Calculated properties

## Al₂CTe (I4̄2d, #122)
DFT-r2SCAN results
field gradient Vzz (Te): -12.3 ×10²¹ V/m²
field gradient's asymmetry (Te): 0.00

## MgPdPt₁₄ (P4/mmm, #123)
DFT-r2SCAN results
interband ε2 (0.5 eV): 167
interband ε2 (0.75 eV): 76
interband ε2 (1 eV): 51
interband ε2 (1.25 eV): 41
interband ε2 (1.5 eV): 31
interband ε2 (2 eV): 19

## TbNi4As2 (P42/mnm)
DFT-r2SCAN results
states at the Fermi level: 0.73 per eV per atom

## MnFe2Sb2(PO4)6 (R-3), at 300 K
r²SCAN+U results
lattice thermal conductivity within one 100 nm grain (a): 1.2 W/(m K)
lattice thermal conductivity within one 100 nm grain (b): 1.2 W/(m K)
lattice thermal conductivity within one 100 nm grain (c): 1.1 W/(m K)

## NiInCr₄S₈ (F4̄3m, #216)
DFT-r2SCAN results
highest phonon frequency: 410 cm-1
mean phonon frequency: 245 cm-1
Debye temperature of the mean phonon frequency: 470 K
widest phonon gap: 10 cm-1
zero point energy: 45.6 meV/atom
isochoric specific heat at 298 K: 0.481 J/(g K)

## alpha-silicon nitride (P31c, #159), Pᵢ center, in the growth regime where the defect forms most readily
r²SCAN with HSE06 band edges results
remark: further charges may be stable
formation energy with Fermi level in mid gap: 5.36 eV

## In₂ZrNb₂S₆ (R32, #155)
r²SCAN+rVV10 results
quadrupole coupling size (Zr): 7.33 MHz
highest NQR line (Zr): 2.20 MHz
field gradient Vzz (Nb): -5.09 ×10²¹ V/m²
field gradient's asymmetry (Nb): 0.00
quadrupole coupling size (Nb): 39.4 MHz
highest NQR line (Nb): 6.56 MHz

## RbK5I6 (C2/m)
r²SCAN+rVV10 shifted to the HSE06 gap results
onset of direct absorption at 1 per μm: 5.02 eV
calculated onset above band gap: 0.02 eV
onset of direct absorption at 10 per μm: 5.83 eV
direct absorption at 589 nm: 0.00 per μm
efficiency of an ideal solar cell 0.5 μm thick by direct absorption: 0.0 %

## FeIn(BO₃)₂ (R3̄, #148)
r²SCAN+U and HSE06 results
highest polar longitudinal frequency: 1391 cm-1

## B₃As₂Sb (P3m1, #156)
r²SCANh results
calculated smallest direct gap: 2.293 eV

## KHgTlSe (F4̄3m, #216)
r²SCAN+rVV10 results
nearest neighbours (Hg–Tl): 3.35 Å
nearest neighbours (K–Se): 3.35 Å

## Y₂Pt₄CuP₃ (P4̄m2, #115)
DFT-r2SCAN results
reflectance (450 nm): 40 %
reflectance (550 nm): 43 %
reflectance (633 nm): 44 %
reflectance (650 nm): 44 %

## CdVO₃Cl (Pnma, #62)
DFT-r2SCAN results
mean on site force constant (Cd): 111 N/m
mean on site force constant (V): 669 N/m
mean on site force constant (O): 252 N/m
mean on site force constant (Cl): 64 N/m

## amorphous Ti73Pb27 oxide
r²SCAN+rVV10 results
remark: a learned potential made the glass
harmonic heat capacity (500 K): 0.512 J/(g K)
harmonic heat capacity (600 K): 0.529 J/(g K)

## NiAuSn₆ (R3̄, #148)
DFT-r2SCAN results
states at the Fermi level: 0.43 per eV per atom

## BaPtSn (C2/m, #12)
DFT-r2SCAN results
resistivity times mean free path along worst axis: 57.8 ×10⁻¹⁶ Ω m²

## amorphous 76.5SiO₂·19.1Al₂O₃·4.3Y₂O₃
a learned potential results
density: 2.542 g/cm³
number density: 70.547 atoms/nm³
mean coordination of the cations: 4.236

## Th2Ge (I4/mcm)
DFT-r2SCAN results
absorption of a small sphere in water (400 to 700 nm): 12 μm²/μm³
absorption of a small sphere in water (700 to 1350 nm): 3.6 μm²/μm³

## Pd6SnSb2 (P-62m)
DFT-r2SCAN results
plasma frequency: 4.92 eV
rms Fermi velocity: 7.24 ×10⁵ m/s
resistivity times mean free path: 15.9 ×10⁻¹⁶ Ω m²
lowest plasma frequency: 4.36 eV
highest plasma frequency: 5.17 eV
resistivity times mean free path along best axis: 14.4 ×10⁻¹⁶ Ω m²

## HfOs (Pm-3m)
HSE06 + SOC results
undoped conductivity over relaxation time (300 K): 190 ×10¹⁸ per Ω m s
undoped conductivity over relaxation time (600 K): 200 ×10¹⁸ per Ω m s
undoped conductivity over relaxation time (900 K): 200 ×10¹⁸ per Ω m s

## La₂MgCu₄Al₃ (P4̄m2, #115)
DFT-r2SCAN results
electrons per atom (filled shells, Al 3p): 2.6
band centre from the Fermi level (filled shells, Al 3p): -2.22 eV

## P4/nmm PaAs₂(001) on a Fm3̄m NiO(100) substrate
r²SCAN+rVV10 results
shortest distance across: 2.43 Å
interface dipole: 1.05 eV

## MgPt₂In (P4/mmm, #123)
DFT-r2SCAN results
wavelength (dip in reflectance): 510 nm
reflectance (dip in reflectance): 50 %

## TaW₃S₇Se (Pm, #6)
DFT-r2SCAN results
density of states within about 0.4 eV of the Fermi level: 0.247 states/eV per atom

## Tl₄Ca₃F₁₀ (I4/mmm, #139)
DFT-HSE06 results
calculated least direct gap: 5.27 eV
calculated band gap with spin-orbit coupling: 5.05 eV
calculated least direct gap with spin-orbit coupling: 5.06 eV

## β-K2SO4-type barium orthosilicate, V_O center, direct coordinates 0.49 0.25 0.58, Wyckoff symbol 4c
DD-RSH-CAM results
remark: further charges may be stable; From another starting structure this defect rearranged the whole cell, so a lower form exists, its energies are upper limits, and its levels may be wrong
transition level above valence band (0/-2): 7.28 eV
transition level below conduction band (0/-2): 0.93 eV

## Rb₂CrH₅ (P4/mmm, #123)
DFT-r2SCAN results
volume: 18.1 Å³/atom

## CuBe₂GaS₄ (I4̄2m, #121), n-type carriers
r²SCAN + SOC results
highest power factor over relaxation time (with a coefficient of at least 100 microvolt per K, 300 K): 5.7 ×10¹⁰ W/(m K² s)
highest power factor over relaxation time (with a coefficient of at least 100 microvolt per K, 600 K): 34 ×10¹⁰ W/(m K² s)

## TiTcNiAl (F4̄3m, #216)
RPA@r²SCAN results
energy of formation: -0.55 eV/atom

## PdNiAuIn (Pmmm, #47)
PBEsol+DMFT results
calculated band gap: 0.00 eV

## Li₂MgHf₂N₄ (Pm, #6)
DFT-r2SCAN results
energy of formation: -1.41 eV/atom

## HfNi2Rh (P4/mmm)
DFT-r2SCAN results
remark: metallic, and in good metals electrons carry most of the heat
bulk over shear modulus: 2.01
longitudinal sound speed: 5.30 km/s
transverse sound speed: 2.90 km/s
mean sound speed: 3.23 km/s
Debye temperature: 404 K
minimum lattice thermal conductivity: 1.1 W/(m K)